Computed values

Formula	Space group	Method	Result
tetragonal La$_{2}$Ru$_{5}$Ga$_{9}$	I4/mmm	r2SCAN meta-GGA	resistivity times mean free path along worst axis 50.6 ×10⁻¹⁶ Ω m²
monoclinic V$_{2}$WTe$_{6}$	C2/m	r2SCAN+rVV10	resistivity times mean free path along worst axis 727 ×10⁻¹⁶ Ω m²
tetragonal TiFe$_{2}$Zn	P4/mmm	r2SCAN meta-GGA	resistivity times mean free path along worst axis 13.4 ×10⁻¹⁶ Ω m²; spin polarisation of current 21 %
trigonal CaScPd$_{2}$Ga$_{2}$	P$\bar{3}$m1	r2SCAN meta-GGA	resistivity times mean free path along worst axis 17.8 ×10⁻¹⁶ Ω m²
orthorhombic Ca$_{3}$Ni$_{4}$As$_{4}$	Pmmm	r2SCAN meta-GGA	resistivity times mean free path along worst axis 44.0 ×10⁻¹⁶ Ω m²
tetragonal Ta$_{4}$NbMn$_{5}$	P4/mmm	r2SCAN meta-GGA	resistivity times mean free path along worst axis 19.5 ×10⁻¹⁶ Ω m²
hexagonal Ti$_{6}$CuP$_{2}$	P$\bar{6}$2m	r2SCAN meta-GGA	resistivity times mean free path along worst axis 36.7 ×10⁻¹⁶ Ω m²
monoclinic Mg$_{2}$Pd$_{2}$Si$_{3}$	C2/m	r2SCAN meta-GGA	resistivity times mean free path along worst axis 15.1 ×10⁻¹⁶ Ω m²
Y2MgAg6	C2/m	r2SCAN meta-GGA	resistivity times mean free path along worst axis 18.8 ×10⁻¹⁶ Ω m²
MgAg2Al	P4/mmm	r2SCAN meta-GGA	resistivity times mean free path along worst axis 14.8 ×10⁻¹⁶ Ω m²
monoclinic Ag$_{3}$GeCl$_{2}$F$_{6}$	C2/m	r2SCAN meta-GGA	resistivity times mean free path along worst axis 148 ×10⁻¹⁶ Ω m²; spin polarisation of current -73 %
orthorhombic Mg$_{2}$HfPd$_{3}$	Cmmm	r2SCAN meta-GGA	resistivity times mean free path along worst axis 23.3 ×10⁻¹⁶ Ω m²
monoclinic Hf$_{3}$ZrO	Cm	r2SCAN meta-GGA	resistivity times mean free path along worst axis 41.7 ×10⁻¹⁶ Ω m²
monoclinic PdGeBi	C2/m	r2SCAN meta-GGA	resistivity times mean free path along worst axis 21.5 ×10⁻¹⁶ Ω m²
Ca2Ru2BP2	C2/m	r2SCAN meta-GGA	resistivity times mean free path along worst axis 114 ×10⁻¹⁶ Ω m²
rhombohedral Sr$_{2}$CaZn$_{2}$Ge$_{2}$	R$\bar{3}$m	r2SCAN+rVV10	resistivity times mean free path along worst axis 77.4 ×10⁻¹⁶ Ω m²